Calculations on RbNaTaBr6 [P-31c] with r2SCAN+rVV10 yield a ΔHf of -1.36 eV/atom.
Calculations on tetragonal ZrCuAl2 [P4/mmm] with LDA yield a ΔHf of -0.45 eV/atom.
Calculations on trigonal La2Au6Ga [P-3m1] with r²SCAN yield a ΔHf of -0.70 eV/atom.
Calculations on monoclinic Rb2Mn2Nb4O13 [C2/m] with PBE+U yield a ΔHf of -2.79 eV/atom.
With r2SCAN+D3, we obtain for beta-magnesium molybdate (remark: D3 may have made this false) a ΔHf of -2.50 eV/atom. Experiment gives MgMoO4 (C2/m) a formation enthalpy of -1400.4 kJ/mol (monoclinic, 298 K).
With SCAN, we obtain for tetragonal K5AuO2Se [P4/mmm] (remark: doubtful: it includes the strain energy of another functional's geometry) a ΔHf of -1.27 eV/atom.
Calculations on tetragonal V4Fe4Co [I4/mmm] with r²SCAN (remark: doubtful) yield a ΔHf of 0.07 eV/atom.
Calculations on hexagonal CaZrAu2Ga2 [P-6m2] with r²SCAN yield a ΔHf of -0.75 eV/atom.
With r²SCAN, we obtain for Ca5Pd2In [I4/mcm] a ΔHf of -0.59 eV/atom.
With rev-vdW-DF2, we obtain for Ba2BiInS5 [Cmc21] a ΔHf of -1.37 eV/atom.
With r²SCAN, we obtain for Na3PdRh3S8 [R-3m] a ΔHf of -0.81 eV/atom.
With GAM, we obtain for monoclinic Pd2Te2IBr3 [Pm] (remark: doubtful: it includes the strain energy of another functional's geometry) a ΔHf of -0.29 eV/atom.
Calculations on tetragonal MgNiAl2 [P4/mmm] with r²SCAN yield a ΔHf of -0.30 eV/atom.
With r²SCAN, we obtain for cubic Zn6TcO8 [Fm-3m] a ΔHf of -1.51 eV/atom.
Calculations on monoclinic silver metaantimonate [C2/m] with r²SCAN yield a ΔHf of -1.14 eV/atom.
Calculations on monoclinic Ba2Ir2Al7Ga [P2/m] with r²SCAN yield a ΔHf of -0.57 eV/atom.
With WC, we obtain for orthorhombic Mg5OSe4 [Immm] (remark: doubtful: it includes the strain energy of another functional's geometry) a ΔHf of -1.40 eV/atom.
Calculations on tetragonal RhPd3Cu12 [P4/mmm] with r²SCAN yield a ΔHf of -0.06 eV/atom.
With r²SCAN, we obtain for monoclinic NbSbO5 [P2_1/c] a ΔHf of -2.18 eV/atom.
With MACE-MPA-0 (machine-learned potential), we obtain for Mg2Hg2STe3 [Pmm2] a ΔHf of -0.58 eV/atom.
Calculations on tetragonal LaMnSi [P4/nmm] with GGA-PBEsol yield a ΔHf of -0.48 eV/atom.
With r²SCAN, we obtain for tetragonal EuNi2B2C [I4/mmm] a ΔHf of -0.41 eV/atom.
With r²SCAN, we obtain for tetragonal ScRh2Pt [P4/mmm] a ΔHf of -0.83 eV/atom.
Calculations on Sr4Pt2Au [R-3m] with r²SCAN yield a ΔHf of -0.75 eV/atom.